{"formula": "beta-silver selenide", "xc": "r2SCAN+rVV10", "daylight transmittance at a film thickness of 10 nm [%]": 33, "quasi-static Q_LSPR (−ε_1/ε_2) at 633 nm": 0.00, "633 nm reflectivity [%]": 38, "variation of reflectance R with polarisation at 633 nm [points]": 2, "imaginary part of the interband dielectric function averaged over 800–2500 nm": 3.74, "mean absorption cross section per unit volume of a small sphere in water at wavelengths from 700 to 1350 nm [μm² per μm³]": 1.8}